Computed values

Ti4Ga3Hg (I4/mmm), in the unit cell of Ti4Cu3Hg | BEEF-vdW | D(E) averaged from about 0.2 eV below to about 0.2 eV above EF: 0.771 states/eV per atom
VRe (Pm-3m) | GGA-PBEsol | D(E) averaged from about 0.2 eV below to about 0.2 eV above EF: 0.482 states/eV per atom | average band velocity magnitude at EF: 5.189 10⁵ m/s | relative energy E_rel (reference: Imma structure): -32.64 meV atom⁻¹
PdAuIn4 (P4/mmm), (101) slab, 11.1 Å thick | vdW-DF3-opt2 | D(E) averaged from about 0.2 eV below to about 0.2 eV above EF: 0.464 states/eV per atom
V5WRu4 (P4/mmm) | r²SCAN+SOC | D(E) averaged from about 0.2 eV below to about 0.2 eV above EF: 1.141 states/eV per atom
Mg6SnAl (P4/mmm) | LDA (VWN) | D(E) averaged from about 0.2 eV below to about 0.2 eV above EF: 0.422 states/eV per atom
Fe3Zn (Fm-3m) | GGA-PBEsol | D(E) averaged from about 0.2 eV below to about 0.2 eV above EF: 1.037 states/eV per atom | average band velocity magnitude at EF: 2.039 10⁵ m/s | spin polarisation near the Fermi level: -57.11 % | maximum site-projected spin moment: 2.306 Bohr magnetons
RhP (Pnma) | WC | D(E) averaged from about 0.2 eV below to about 0.2 eV above EF: 0.460 states/eV per atom
MgTiGa2 (P4/mmm), [001] axis strained uniaxially by -0.8% | mTASK | D(E) averaged from about 0.2 eV below to about 0.2 eV above EF: 0.320 states/eV per atom | average band velocity magnitude at EF: 6.025 10⁵ m/s
BaCu2Ni (R3m) | GGA-PBEsol | D(E) averaged from about 0.2 eV below to about 0.2 eV above EF: 0.559 states/eV per atom | average band velocity magnitude at EF: 4.747 10⁵ m/s | Voigt–Reuss–Hill shear modulus: 24.88 GPa | Young's modulus (Voigt–Reuss–Hill average): 66.18 GPa | C11: 150.2 GPa | C12: 56.42 GPa
SrMgPd4Sn2 (R-3m) | OFR2 | D(E) averaged from about 0.2 eV below to about 0.2 eV above EF: 0.445 states/eV per atom
Hf2MnRu3 (R-3m) | r²SCAN | D(E) averaged from about 0.2 eV below to about 0.2 eV above EF: 0.627 states/eV per atom | spin polarisation near the Fermi level: 12.19 % | maximum site-projected spin moment: 3.207 Bohr magnetons
infinite-layer LaNiO2, under biaxial strain of -2.4% in the (001) plane, other dimensions fixed | HSE | D(E) averaged from about 0.2 eV below to about 0.2 eV above EF: 0.079 states/eV per atom | spin polarisation near the Fermi level: 66.54 % | maximum site-projected spin moment: 0.965 Bohr magnetons
Zn2GePbAs4 (I-42m) | r²SCAN | D(E) averaged from about 0.2 eV below to about 0.2 eV above EF: 0.059 states/eV per atom
YMnPb (P63/mmc), on the lattice of ScMnPb | HISS | D(E) averaged from about 0.2 eV below to about 0.2 eV above EF: 0.429 states/eV per atom | spin polarisation near the Fermi level: -32.75 % | maximum site-projected spin moment: 4.579 Bohr magnetons
Ta3MoSi2 (Cmmm) | r²SCAN+SOC | D(E) averaged from about 0.2 eV below to about 0.2 eV above EF: 0.535 states/eV per atom
NpIr2Si2 (P4/nmm), +0.75% uniaxial strain along [001] | r²SCAN (remark: not the ground state) | D(E) averaged from about 0.2 eV below to about 0.2 eV above EF: 0.764 states/eV per atom | spin polarisation near the Fermi level: 43.30 % | maximum site-projected spin moment: 3.474 Bohr magnetons | strain energy per atom: 0.658 meV atom⁻¹ | longitudinal stress in uniaxial tension (+) or compression (−): 1.638 GPa